Pb5S4Se [I4/mmm] by PET-OMAD-S (machine-learned potential) -> conventional cell volume (20 atoms) 525.8 Å³
orthorhombic Cs2 Se1 Te2 [Cmc21] by GGA-PBEsol -> conventional cell volume (Z = 4) 814.9 Å³, volume per atom 40.74 Å³
karrooite (magnesium dititanate) [Cmcm] by RPBE -> conventional cell volume (Z = 4) 382.4 Å³, volume per atom 11.95 Å³
tetragonal Be1 Ca2 O7 Si2 [P-421m] by r²SCAN -> conventional cell volume 273.8 Å³, number of formula units Z 2, volume per atom 11.41 Å³
GeSnO4 [Cmmm] by GGA-PBE -> conventional cell volume (12 atoms) 133.2 Å³
monoclinic Cu3 Sb1 Se4 [Pc] by r²SCAN -> conventional cell volume 365.6 Å³, number of atoms in the cell 16
orthorhombic Bi2 Ca3 N1 Sc1 [Immm] by GAM -> conventional cell volume 375.3 Å³, number of atoms in the cell 14
NaMgAs [P4/nmm] by PET-OMat-S (machine-learned potential) -> conventional cell volume (6 atoms) 140.5 Å³, volume per atom 23.42 Å³
trigonal S3 Se1 Ti1 W1 [P3m1] by rev-vdW-DF2 -> conventional cell volume (6 atoms) 113.7 Å³
tetragonal ordered Zr0.5Ti0.5O2 [P-4m2] by DFT-LDA -> conventional cell volume 60.76 Å³, number of atoms in the cell 6, volume per atom 10.13 Å³
Ni3In [P63/mmc] by r²SCAN -> conventional cell volume 101.5 Å³, number of formula units Z 2, volume per atom 12.69 Å³
KScO2 [R-3m] by DFT-LDA -> conventional cell volume (hexagonal axes) 156.1 Å³, number of formula units Z 3
rhombohedral C2 Mg1 Na2 O6 [R-3] by HSE -> conventional cell volume (hexagonal axes, 33 atoms) 347.5 Å³, volume per atom 10.53 Å³
NdTbCu2O2Se2 [P4mm] by r²SCAN -> conventional cell volume (Z = 1) 135.8 Å³
monoclinic Cl6 In2 K3 Tl1 [C2/m] by r2SCAN+rVV10 -> conventional cell volume 747.6 Å³, number of atoms in the cell 24
orthorhombic Mn1 Na3 O4 [Pmn21] by r²SCAN -> conventional cell volume (Z = 2) 232.5 Å³